DFT results

Q: What does r2SCAN with HSE06 band edges give for a fluorine-for-tellurium substitution in Cu₂HgSiTeS₃ in Cm, monoclinic (at the allowed chemical potentials that minimize its formation energy)?
A: The formation energy E_f of the defect with charge +1 for a Fermi level at the top of the valence band is 0.09 eV, the formation energy E_f of the defect with charge 0 for a Fermi level at the top of the valence band is 1.01 eV and the formation energy E_f of the defect with charge -1 for a Fermi level at the top of the valence band is 1.65 eV.

Task: estimate the r2SCAN+rVV10 result for RbTlCdSe2 in C2/m.
Answer: number of 4p electrons per rubidium atom in filled states 6.0, rubidium 4p band centre (filled states only, valence band top at zero) -10.93 eV, number of 6s electrons per thallium atom in filled states 1.8, thallium 6s band centre (filled states only, valence band top at zero) -4.76 eV, number of 6p electrons per thallium atom in filled states 1.2 and number of 4d electrons per cadmium atom in filled states 10

Q: What does r2SCAN meta-GGA give for PtInSb in F-43m?
A: The free-carrier plasma frequency is 5.12 eV, the root-mean-square Fermi velocity is 8.72 ×10⁵ m/s and the electrical resistivity times electron MFP is 16.8 ×10⁻¹⁶ Ω m².

Q: What does HSE06 hybrid DFT give for trinickel boride (Ni₃B) in I4̄, tetragonal?
A: The calculated band gap is 0.00 eV.
Experimentally, Ni3B (Pnma) has a band gap of 0 eV (a metal, no gap).

Q: What does r2SCAN meta-GGA give for Ti₂RhPdAl₂ in P6̄m2, hexagonal?
A: The number of 3p electrons per aluminum atom in filled states is 2.3 and the normalized first moment of the occupied Al 3p projected density of states about EF is -3.29 eV.

Task: estimate the r2SCAN+rVV10 result for La₆Ge₂NS in P2₁/c, monoclinic.
Answer: number of 4p electrons per germanium atom in filled states 3.0, normalized first moment of the occupied Ge 4p projected density of states about EF -1.67 eV, number of 2p electrons per nitrogen atom in filled states 3.9, normalized first moment of the occupied N 2p projected density of states about EF -3.04 eV, number of 3p electrons per sulfur atom in filled states 4.5 and normalized first moment of the occupied S 3p projected density of states about EF -4.41 eV

Task: estimate the N12-SX result for 2H delafossite copper aluminum dioxide.
Answer: calculated direct gap Eg,dir 3.652 eV

Task: estimate the r2SCAN meta-GGA result for SrPb4Se5 in Immm (remark: doubtful).
Answer: electron effective mass 0.36 m_e